DFT results

Task: estimate the r2SCAN result for orthorhombic YSc₂RhIn₃Ge₂ [Amm2].
Answer: elastic stiffness C44 49.0 GPa, elastic stiffness C55 72.3 GPa and elastic stiffness C66 69.0 GPa

Task: estimate the r2SCAN+rVV10 shifted to the HSE06 gap result for tetragonal K₂AgCl₄ [P4/mmm].
Answer: static index of refraction (electronic only) 1.97, optical permittivity ε_opt 3.86, RI at 589 nm 1.23, birefringence in the long-wavelength limit 0.538, optical birefringence at 589 nm 0.569 and direct-transition absorption onset at α = 1 × 10⁴ cm⁻¹ 1.69 eV

Q: What does r2SCAN give for tetragonal VCo₂Zn [P4/mmm] (remark: metallic, and in good metals electrons carry most of the heat)?
A: The B/G is 1.86, the longitudinal wave velocity is 6.08 km s⁻¹, the shear-wave speed cs is 3.40 km s⁻¹, the average sound velocity is 3.78 km s⁻¹, the Debye temperature is 495 K and the lower limit of lattice thermal conductivity is 1.4 W m⁻¹ K⁻¹.

Q: What does r2SCAN give for TaVB [Pnma]?
A: The Ta 5d orbital occupancy per atom is 3.9, the tantalum 5d band centre (filled states only, Fermi level at zero) is -2.40 eV, the V 3d orbital occupancy per atom is 3.9, the vanadium 3d band centre (filled states only, Fermi level at zero) is -1.63 eV, the B 2p orbital occupancy per atom is 2.7 and the boron 2p band centre (filled states only, Fermi level at zero) is -2.91 eV.